DFT-r2SCAN predicts that a (110) slab of Ti5Se4 (I4/m) has a surface formation energy of 0.5 J/m2. r2SCAN+rVV10 predicts that Hg2NpO4 (P-1) has a ρ_calc of 10.10 g/cm^3, a formation energy with respect to competing phases of 14 meV atom⁻¹ and an E_coh of 4.37 eV atom⁻¹. DFT-r2SCAN predicts that ScPo (R-3m) has an rms electron velocity at the Fermi level of 3.38 10⁵ m/s, a plasma frequency for light polarized along a of 2.59 eV, an unscreened plasma frequency along b of 2.59 eV and a c-axis plasma frequency of 3.68 eV. HSE06 with spin–orbit coupling gives electron transport in Sb2SeS2 (R-3m) a thermopower at 900 K for a doping level of 1e+18 cm⁻³ of -317 μV K⁻¹, a thermopower at 900 K for a doping level of 1e+19 cm⁻³ of -316 μV K⁻¹ and a thermopower at 900 K for a doping level of 1e+20 cm⁻³ of -144 μV K⁻¹. r2SCAN with HSE06 band edges predicts that an O-site vacancy in Ca4Nb2O9 (P2_1/c) (reduced coordinates (0.15, 0.67, 0.6), position 4e) (remark: further charges may be stable; By its imaginary polar vibration the perfect crystal would distort at 0 K, and these numbers are for the undistorted form) has a zero-phonon line energy E_ZPL for capture of a hole by the defect with charge +1 of 3.79 eV, a lattice reorganization energy λ (h⁺ capture, initial q = +1) of 0.96 eV, an average phonon energy ⟨ħω⟩ for hole trapping at a defect of charge +1 of 78 meV, a lower bound on the Huang–Rhys factor S for hole capture in charge state +1 of 12.2, a classical nonradiative hole-trapping barrier (defect charge +1 before capture) of 2.10 eV and an emission peak energy for radiative hole capture in charge state +1 of 2.83 eV. HSE06 with spin–orbit coupling gives p-type carriers in Cu2MoSe4 (I-42m) a thermopower at 300 K for a doping level of 1e+18 cm⁻³ of 515 μV K⁻¹, a thermopower at 300 K for a doping level of 1e+19 cm⁻³ of 319 μV K⁻¹, a thermopower at 300 K for a doping level of 1e+20 cm⁻³ of 147 μV K⁻¹ and a thermopower at 300 K for a doping level of 1e+21 cm⁻³ of 65 μV K⁻¹. AFQMC predicts that NaAgF2 (R-3m) has an E_coh of 3.438 eV atom⁻¹. DFT-r2SCAN predicts that Gd3Mg3CuIn2 (P-62m) has a number of electrons in occupied 5d states per Gd atom of 2.3, an EF-referenced center of mass of the occupied Gd 5d partial DOS of -1.42 eV, a number of electrons in occupied 4f states per Gd atom of 7.0, an EF-referenced center of mass of the occupied Gd 4f partial DOS of -5.52 eV, a number of electrons in occupied 3d states per Cu atom of 9.8 and an EF-referenced center of mass of the occupied Cu 3d partial DOS of -2.90 eV. DFT-PBEsol predicts that ordered NiS0.5Se0.5 (I-4m2) has a mean atomic volume of 17 Å³ per atom. DFT-r2SCAN gives CaAu2Ge2 (I4/mmm) a L* of 79, a CIE 1976 a* coordinate of 4, a b* value of 12 and a chroma in the CIE L*a*b* colour space of 13. r2SCAN+rVV10 gives Sr2ScGeSe5 (Cmc21) a bulk modulus K of 45 GPa. DFT-r2SCAN gives Nb2RuTe4 (C2/m) a plasma energy of 2.13 eV, an rms Fermi velocity ⟨v_F²⟩^(1/2) of 3.27 ×10⁵ m/s, a product of resistivity and mean free path of 37.6 ×10⁻¹⁶ Ω m², a plasma frequency along the direction where it is lowest of 2.00 eV, a maximum plasma frequency of 2.25 eV and a resistivity–mean free path product along the best axis of 35.7 ×10⁻¹⁶ Ω m². DFT-r2SCAN predicts that Ba2AgIn3Ge4 (P-4m2) has a density of electronic states at εF of 0.34 per eV per atom. r2SCAN+rVV10 gives a tetragonal TiAl3(112)/tetragonal Sr3SiO5(110) junction (remark: this method failed a lab check: work of separation) an interfacial work of separation of 1.20 J/m2. DFT-HSE06 predicts that the (001) surface of Pd5Se4 (P21/c) (10.8 Å film) (remark: doubtful: it includes the strain energy of another functional's geometry) has a surface formation energy of 0.5 J/m2. r2SCAN shifted to the HSE06 gap predicts that KTlRhF6 (P312) has an optical absorption edge at 10 μm⁻¹ (direct transitions only) of 1.02 eV.